Ge2SiC in P-4m2 | GFN1-xTB (tight binding) | unit-cell volume (Z = 1): 71.83 Å³
CuHg2AlSe4 in I-4 | DFT (r2SCAN) | cell volume V: 403.6 Å³ | number of atoms in the cell: 16 | volume per atom: 25.23 Å³
Hf7O11N2 in P1 | r²SCAN+rVV10 | unit-cell volume (20 atoms): 226.8 Å³ | volume per atom: 11.34 Å³
HfTaIr2 in P4/mmm | DFT (r2SCAN) | cell volume V: 66.12 Å³ | number of formula units Z: 1 | volume per atom: 16.53 Å³